{"compound": "monoclinic BaBOF3", "space_group": "P21/c, No. 14", "method": "r2SCAN", "gap slope with pressure [meV/GPa]": 226, "theoretical gap slope with log volume [eV]": -10.5, "theoretical least direct gap slope with log volume [eV]": -11.7, "hydrostatic bulk modulus [GPa]": 46.3}
{"compound": "monoclinic AuGe2S2", "space_group": "C2/m, No. 12", "system": "p-type conduction", "method": "HSE06 + spin-orbit coupling", "highest power factor over relaxation time (900 K) [×10¹⁰ W/(m K² s)]": 6.7}
{"compound": "tetragonal CoCu2Sr2O2S2", "space_group": "I4/mmm, No. 139", "method": "r2SCAN", "field gradient Vzz (O) [×10²¹ V/m²]": 5.45, "field gradient's asymmetry (O)": 0.77, "quadrupole coupling size (O) [MHz]": 3.38, "highest NQR line (O) [MHz]": 0.928, "field gradient Vzz (S) [×10²¹ V/m²]": 0.90, "field gradient's asymmetry (S)": 0.96}
{"compound": "cubic intermetallic EuZn13", "space_group": "Fm-3c, No. 226", "method": "r2SCAN", "unscreened plasma energy of free electrons [eV]": 3.55, "lowest plasmon [eV]": 11.65, "plasmonic quality −ε1/ε2 at 633 nm": 0.12, "sunlight absorbed by an opaque piece [%]": 33, "daylight through a 10 nm film [%]": 10, "mean interband ε2 from 800 to 2500 nm": 51}
{"compound": "triclinic rubidium lithium mercury fluoride RbLiHg2F8", "space_group": "P-1, No. 2", "method": "r2SCAN", "mean Bader basin volume (Rb) [Å³]": 25.9, "mean Bader basin volume (Li) [Å³]": 3.4, "mean Bader basin volume (Hg) [Å³]": 16.9, "mean Bader basin volume (F) [Å³]": 15.9}
{"compound": "ScHfCo4", "space_group": "F-43m", "method": "r2SCAN", "interband ε2 (0.5 eV)": 49, "interband ε2 (0.75 eV)": 52, "interband ε2 (1 eV)": 48, "interband ε2 (1.25 eV)": 43, "interband ε2 (1.5 eV)": 35, "interband ε2 (2 eV)": 28}
{"compound": "monoclinic rubidium copper iridium bromide RbCuIrBr6", "space_group": "C2, No. 5", "method": "r2SCAN+rVV10", "theoretical least direct gap [eV]": 0.29, "theoretical band gap with spin-orbit coupling [eV]": 0.18}
{"compound": "SiBZrCaOxNy glass (Si:B:Zr:Ca = 51:25:17:7, O:N = 74:26)", "method": "r2SCAN with HSE06's shift", "remark": "a learned potential made the glass", "theoretical Tauc gap [eV]": 4.344, "refractive index at 633 nm": 1.764}